Calculated properties

r²SCAN+U run on CrMgMn3O8 (C2/m) finished: effective mass of electrons = 1.10 m_0
r²SCAN + spin-orbit coupling run on CaAl2Ge2 (P-3m1), electrons (remark: The undoped crystal's own electrons and holes change the coefficient by 10 μV/K or more up to 10²⁰ per cm³ at 300 K, up to 10²⁰ at 600 K and up to 10²⁰ at 900 K, and the second set's often at heavier doping and lower temperature too. Those values hang on the overlap, and on giving electrons and holes the same relaxation time. r2SCAN can close a real gap. HSE06 gives these bands no gap) finished: thermopower S with 1e+18 carriers/cm³ at 300 K = -50 μV K⁻¹, thermopower S with 1e+19 carriers/cm³ at 300 K = -52 μV K⁻¹, thermopower S with 1e+20 carriers/cm³ at 300 K = -59 μV K⁻¹, thermopower S with 1e+21 carriers/cm³ at 300 K = -29 μV K⁻¹
r²SCAN+rVV10 run on Rb2MgU2Se6 (C2/m) finished: minimum magnesium–selenium bond distance d_min = 2.80 angstrom, minimum uranium–selenium bond distance d_min = 2.83 angstrom, minimum rubidium–selenium bond distance d_min = 3.42 angstrom
r²SCAN run on AlLa2Zn2 (Cmmm) finished: average volume per atom = 24.4 Å^3/atom
r²SCAN run on chalcopyrite CuGaS2 (I-42d), no spin finished: heat of formation = -0.71 eV per atom
r²SCAN run on B1 HoS finished: occupation n_5d per Ho atom = 2.3, occupation n_3p per S atom = 4.6, band center ε_3p − EF of occupied S states = -5.72 eV
r²SCAN run on C4Mn16Si (C2/m) finished: minimum manganese–carbon bond distance d_min = 1.94 angstrom, dNN(Mn–Mn) = 2.42 angstrom, minimum manganese–silicon bond distance d_min = 2.50 angstrom
r²SCAN run on BaO12Rh2Se4 (P2/c) finished: electron mass 11° off the c-axis = 1.1 m_0, me* along b = 2.0 m_0, effective mass of electrons at an angle of 11° to the normal of the (100) plane = 7.3 m_0